Simulation summary

NSc3Y (#221)
functional: LDA
unit-cell volume: 92.92 Å³
number of formula units Z: 1

PdPtSi2 (#11)
functional: PBE
unit-cell volume: 121.8 Å³
number of formula units Z: 2
volume per atom: 15.22 Å³

Cs2V6O13 (C2/m)
functional: PBE+U
unit-cell volume: 575.0 Å³
number of formula units Z: 2
volume per atom: 13.69 Å³

IrO4Ru (#109)
functional: HSE06
unit-cell volume: 247.7 Å³
number of formula units Z: 4

CuLiMnSe2 (#82)
functional: r2SCAN
unit-cell volume (Z = 4): 404.4 Å³

CuMgNi2O4 (#139)
functional: r2SCAN+U
unit-cell volume (16 atoms): 147.5 Å³

BrCs2F (#123)
functional: SCAN
unit-cell volume (Z = 1): 126.2 Å³
volume per atom: 31.55 Å³

KLiN2Sn (#115)
functional: PBEsol
unit-cell volume (5 atoms): 84.98 Å³

BaCaSi (#62)
functional: LAK
unit-cell volume: 399.8 Å³
number of atoms in the cell: 12

rock-salt GaTe (Fm-3m)
functional: MS2
unit-cell volume: 192.3 Å³
number of atoms in the cell: 8
volume per atom: 24.04 Å³

AsORuTb (#129)
functional: r2SCAN
unit-cell volume: 131.2 Å³
number of atoms in the cell: 8

AgCNO (#2)
functional: r2SCAN+D3(BJ)
unit-cell volume (16 atoms): 236.2 Å³

CuGaTe4Zn2 (#82)
functional: r2SCAN+rVV10
unit-cell volume (Z = 2): 440.0 Å³
volume per atom: 27.50 Å³

Mg3BN3 (P4/mmm)
functional: B1WC
unit-cell volume (Z = 1): 73.66 Å³

Co13Fe4Nd2 (#160)
functional: r2SCAN
unit-cell volume (hexagonal axes): 753.0 Å³
number of atoms in the cell: 57

AlBa2CaGe2 (#72)
functional: r2SCAN
unit-cell volume (Z = 4): 730.6 Å³

Ca6Se8Zr (#225)
functional: PET-OMat-S+D3(BJ) (machine-learned potential)
unit-cell volume: 1583 Å³
number of atoms in the cell: 60
volume per atom: 26.39 Å³

Mg5Se3S2 (C2)
functional: r2SCAN+rVV10
unit-cell volume: 491.2 Å³
number of formula units Z: 2
volume per atom: 24.56 Å³

TaZn2 (#194)
functional: PET-OMat-S (machine-learned potential)
unit-cell volume (12 atoms): 180.2 Å³

AsGa2Sb (#156)
functional: PBE
unit-cell volume: 107.5 Å³
number of formula units Z: 1
volume per atom: 26.87 Å³

Sc3C4 (P2/c)
functional: r2SCAN
unit-cell volume (Z = 10): 835.8 Å³
volume per atom: 11.94 Å³

Ag3Al2K (#63)
functional: r2SCAN
unit-cell volume (Z = 4): 535.4 Å³

IrLiO6Pb2 (#146)
functional: PBEsol
unit-cell volume (hexagonal axes): 375.0 Å³
number of atoms in the cell: 30

Ba4ClO18Os6 (#197)
functional: r2SCAN
unit-cell volume: 830.0 Å³
number of formula units Z: 2

CMoV2 (#63)
functional: MACE-MPA-0 (machine-learned potential)
unit-cell volume (16 atoms): 182.8 Å³

ClCs4FTe (#11)
functional: r2SCAN+rVV10
unit-cell volume (14 atoms): 561.8 Å³

Ag3Te4Ti (#215)
functional: r2SCAN+rVV10
unit-cell volume (8 atoms): 255.8 Å³
volume per atom: 31.98 Å³

La2O2(N2)(NO3)2 (C2/m)
functional: r2SCAN+U
unit-cell volume: 413.3 Å³
number of formula units Z: 2
volume per atom: 14.76 Å³

CoMnSi (#62)
functional: MACE-MPA-0 (machine-learned potential)
unit-cell volume (Z = 4): 143.5 Å³

CdO2Zn (#122)
functional: PBEsol
unit-cell volume: 219.7 Å³
number of atoms in the cell: 16

Au4BiGa2SbSn4 (#111)
functional: PET-OMat-S (machine-learned potential)
unit-cell volume: 303.2 Å³
number of atoms in the cell: 12
volume per atom: 25.26 Å³

AgCr4CuSe8 (#216)
functional: r2SCAN
unit-cell volume: 1166 Å³
number of atoms in the cell: 56